Within DFT-r2SCAN, YbGa2 [Imma] is found to have a net moment of 0.00 μB per formula unit. Ni18Ge7Si2 [R3m] was studied in DFT-r2SCAN, where its magnetic moment equals 0.00 μB per formula unit. AlNbMoO7 [Pnma] was studied in r2SCAN+rVV10, where its magnetic moment equals 0.00 μB/formula unit. BaSrPt [F-43m] was studied in r2SCAN+rVV10, where its net magnetic moment per formula unit equals 0.00 μB. Within DFT-r2SCAN, sodium metaniobate [Pna21] is found to have a net magnetic moment of 0.00 μB/formula unit. Li2Pd [R-3m] was studied in rev-vdW-DF2, where its magnetic moment equals 0.00 μB per formula unit. Within DFT-r2SCAN, Li3Mg4Ge4 [P-43m] is found to have a magnetic moment of 0.00 μB/formula unit. Within HSE06+D3(BJ), Nb3VSe8 [Imm2] (remark: another spin order may be lower) is found to have a magnetic moment of 3.96 μB per formula unit. Within DFT-HSE06, CsNbF6 [P63/mmc] is found to have a magnetic moment of 0.00 μB per formula unit. Within r2SCAN+rVV10, GeSb4Te4 [P-3m1] is found to have a total spin moment per formula unit of 0.00 μB. Lu2Ni2Al [Immm] was studied in DFT-r2SCAN, where its magnetic moment equals 0.00 μB per formula unit. K2Dy(CO3)(PO4) [P21/m] was studied in DFT-r2SCAN (remark: 4f moments left out), where its net moment per formula unit equals 0.00 μB.